DFT results

Formula	Symmetry	Functional	G_H [GPa]	E_VRH [GPa]	Elastic constant C11 [GPa]	Elastic constant C12 [GPa]	Elastic constant C13 [GPa]	Elastic constant C33 [GPa]
CuO₃Zn₂	P3m1, no. 156	MACE-MPA-0 (machine-learned potential)	28.64	79.73	182.2	106.6	85.63	188.7